Computed values

Crystal & Space group & Functional & Result \\
\hline
uranium cobalt silicide (UCo$_2$Si$_2$) & I4/mmm, tetragonal & r2SCAN, harmonic & softest optical mode frequency at the Γ point (r2SCAN, negative for an unstable mode) 134 1/cm; r2SCAN maximum zone-center phonon frequency without the nonanalytic correction 420 1/cm; DFT (r2SCAN) frequency of the lowest-lying period-doubling lattice mode (imaginary taken as negative) 86 1/cm; softest unstable phonon frequency calculated with the r2SCAN functional (negative, or 0 if there is none) 0 1/cm; highest r2SCAN phonon frequency 420 1/cm; average phonon frequency ⟨ω⟩ calculated with r2SCAN 239 1/cm \\
TiSn4O10 & P-421m & r2SCAN, harmonic & softest optical mode frequency at the Γ point (r2SCAN, negative for an unstable mode) 38 1/cm; r2SCAN maximum zone-center phonon frequency without the nonanalytic correction 773 1/cm; DFT (r2SCAN) frequency of the lowest-lying period-doubling lattice mode (imaginary taken as negative) 19 1/cm; softest unstable phonon frequency calculated with the r2SCAN functional (negative, or 0 if there is none) 0 1/cm; highest r2SCAN phonon frequency 777 1/cm; average phonon frequency ⟨ω⟩ calculated with r2SCAN 383 1/cm \\
La6Sn3O2 & I4/mmm & r2SCAN+rVV10, harmonic & softest optical mode frequency at the Γ point (r2SCAN, negative for an unstable mode) 42 1/cm; r2SCAN maximum zone-center phonon frequency without the nonanalytic correction 293 1/cm; DFT (r2SCAN) frequency of the lowest-lying period-doubling lattice mode (imaginary taken as negative) 23 1/cm; softest unstable phonon frequency calculated with the r2SCAN functional (negative, or 0 if there is none) 0 1/cm; highest r2SCAN phonon frequency 328 1/cm; average phonon frequency ⟨ω⟩ calculated with r2SCAN 133 1/cm \\
Sc$_3$SeS$_2$ & Immm, orthorhombic & r2SCAN, harmonic & softest optical mode frequency at the Γ point (r2SCAN, negative for an unstable mode) 58 1/cm; r2SCAN maximum zone-center phonon frequency without the nonanalytic correction 326 1/cm; DFT (r2SCAN) frequency of the lowest-lying period-doubling lattice mode (imaginary taken as negative) -64 1/cm; softest unstable phonon frequency calculated with the r2SCAN functional (negative, or 0 if there is none) -64 1/cm; highest r2SCAN phonon frequency 328 1/cm \\